DFT results

crystal & symmetry & theory & result \\
\hline
ZrRuRhZn & Pmmm & SG4 & unit-cell volume 59.79 Å³; number of atoms in the cell 4 \\
ThSbSe & P4/nmm & r2SCAN+rVV10 & unit-cell volume 159.4 Å³; number of formula units Z 2 \\
Rb$_5$AgO$_2$Te & P4/mmm & r2SCAN-L & unit-cell volume 304.8 Å³; number of formula units Z 1 \\
WP & I4$_1$md & PET-OMat-S (machine-learned potential) & unit-cell volume 117.4 Å³; number of atoms in the cell 8 \\
TaNbO$_4$ & Pmmm & SevenNet-0 (machine-learned potential) & unit-cell volume 145.4 Å³; number of formula units Z 2 \\
CsNO3 & P31 & BEEF-vdW & unit-cell volume 891.4 Å³; number of atoms in the cell 45 \\
BaCu$_2$O$_3$ & Cmmm & DFT (PBEsol) & unit-cell volume 176.7 Å³; number of formula units Z 2; volume per atom 14.73 Å³ \\
FrScO$_2$ & P6$_3$/mmc & DFT (r2SCAN) & unit-cell volume 135.9 Å³; number of formula units Z 2 \\
MnSnO$_4$ & I-4m2 & r2SCAN+U & unit-cell volume 144.6 Å³; number of atoms in the cell 12 \\
AuHg$_2$I & P6/mmm & DFT (r2SCAN) & unit-cell volume 126.4 Å³; number of formula units Z 1 \\
Hf$_3$NbFe$_8$ & P3m1 & SevenNet-l3i5 (machine-learned potential) & unit-cell volume (12 atoms) 167.3 Å³ \\
Ta$_3$VO$_{10}$ & Pm & DFT (LDA) & unit-cell volume 181.3 Å³; number of atoms in the cell 14; volume per atom 12.95 Å³ \\
HfTa$_3$ & Fm-3m & r2SCAN+rVV10 & unit-cell volume (16 atoms) 299.0 Å³; volume per atom 18.69 Å³ \\
V3CuAg & Cmcm & DFT (r2SCAN) & unit-cell volume (20 atoms) 274.2 Å³ \\
ThBiSb & I4/mmm & DFT (r2SCAN) & unit-cell volume (12 atoms) 375.2 Å³ \\
KRb2Ag3Sb2 & R-3m & PET-MAD-S 1.6 (machine-learned potential) & unit-cell volume (hexagonal axes, Z = 3) 805.3 Å³ \\
VMoSe$_4$ & P2$_1$/m & PBE+D3(BJ) & unit-cell volume (12 atoms) 237.3 Å³; volume per atom 19.77 Å³ \\
antifluorite Li2Se & Fm-3m & PBE+D3 & unit-cell volume (12 atoms) 203.6 Å³ \\
SiAsH & P3m1 & r2SCAN+D3(BJ) & unit-cell volume (3 atoms) 57.28 Å³ \\
NaPt & P-6m2 & DFT (PBE) & unit-cell volume 34.20 Å³; number of formula units Z 1 \\
MgO & - & DFT (PBE) & unit-cell volume 77.01 Å³; number of atoms in the cell 8; volume per atom 9.626 Å³ \\
TaNb$_5$Ru$_2$ & I4/mmm & DFT (r2SCAN) & unit-cell volume (16 atoms) 269.9 Å³ \\
KNa2Cl3 & Immm & PET-OMat-S (machine-learned potential) & unit-cell volume (12 atoms) 316.5 Å³; volume per atom 26.37 Å³ \\
Cd$_5$HgSe$_5$Te & P3m1 & Stillinger-Weber (force field) & unit-cell volume (Z = 1) 344.9 Å³; volume per atom 28.74 Å³ \\
Sn$_3$Si & P3m1 & DFT (PBE) & unit-cell volume 385.0 Å³; number of formula units Z 3 \\
Sr$_4$Mg$_4$SnPb$_3$ & Pm & DFT (r2SCAN) & unit-cell volume (Z = 1) 363.0 Å³ \\
V4CAs3 & P63/mmc & DFT (PBEsol) & unit-cell volume 208.0 Å³; number of formula units Z 2; volume per atom 13.00 Å³ \\
SiSn & P-6m2 & DFT (PBEsol) & unit-cell volume (4 atoms) 107.2 Å³ \\
Pd$_3$In$_2$P & Cmcm & DFT (r2SCAN) & unit-cell volume 430.1 Å³; number of atoms in the cell 24 \\
KScS$_2$ & R-3m & DFT (r2SCAN) & unit-cell volume (hexagonal axes) 275.9 Å³; number of formula units Z 3 \\
Co$_2$HfSi$_2$ & I4/mmm & PET-MAD-S 1.6 (machine-learned potential) & unit-cell volume 130.7 Å³; number of atoms in the cell 10; volume per atom 13.07 Å³ \\
wurtzite InSb & - & PET-MAD-S 1.6 (machine-learned potential) & unit-cell volume (Z = 2) 139.8 Å³ \\